formula, symmetry, theory, result
PdSb3As3P, Pm-3m, DFT (LDA), cell volume (Z = 1) 166.2 Å³
L12 PdPt3, -, DFT-r2SCAN, cell volume (Z = 1) 60.80 Å³
zinc-blende AlAs, F-43m, SCAN, cell volume (Z = 4) 182.7 Å³
CrPt2Al4, R-3m, DFT-r2SCAN, "cell volume (hexagonal axes, Z = 3) 321.5 Å³"
Zr2ZnN, Cmcm, DFT-r2SCAN, cell volume (16 atoms) 249.7 Å³
ZnAl2Se4, Imma, DFT-r2SCAN, cell volume 600.3 Å³; number of formula units Z 4
CdAsP, I2_12_12_1, DFT-r2SCAN, cell volume 286.3 Å³; number of atoms in the cell 12; volume per atom 23.86 Å³
GdPd2Cd4, P4_2/mnm, PBE+U, cell volume (14 atoms) 304.9 Å³
Ti3Ni2Zn3, P-62m, DFT-r2SCAN, cell volume 114.0 Å³; number of formula units Z 1
Sc4RhAu2Ga, R-3m, DFT-r2SCAN, "cell volume (hexagonal axes, 24 atoms) 446.0 Å³"
YTaBr2Cl6, P1, PET-MAD-S 1.6+D3(BJ) (machine-learned potential), cell volume 291.6 Å³; number of atoms in the cell 10
TaVC2, I4_1/amd, DFT-r2SCAN, cell volume (16 atoms) 163.8 Å³; volume per atom 10.24 Å³
Y3Rh7Pd2, R-3m, DFT-r2SCAN, "cell volume (hexagonal axes, 36 atoms) 621.7 Å³"
BeAg2SiS4, I-4, DFT-r2SCAN, cell volume (16 atoms) 305.7 Å³; volume per atom 19.11 Å³
Fe4AlSi3, R3, DFT-r2SCAN, cell volume (hexagonal axes) 272.6 Å³; number of formula units Z 3
KInBr2, P4/mmm, r²SCAN+rVV10, cell volume 139.9 Å³; number of atoms in the cell 4